Calculated properties

Within r2SCAN meta-GGA, Sr₂NiPd₃ (space group R-3m) is found to have a volume of the unit cell (hexagonal axes) of 347.8 Å³ and a number of formula units Z of 3.